Within r2SCAN, Ni8Si2P (space group C2/m, #12) is found to have an unscreened free-carrier plasma energy ħω_p of 3.78 eV, a lowest principal unscreened plasma frequency of 2.47 eV, a first (lowest) plasmon energy of 20.26 eV, a plasmonic figure of merit −ε′/ε″ at 633 nm of 0.03, an opaque-surface solar absorptance α_sol of 43 % and a T_vis of a 10 nm film of 25 %. Ta2CN(11-20) (space group P-6m2, #187) (film 5.9 angstroms in thickness) was studied in optB88-vdW, where its workfunction equals 4.66 eV.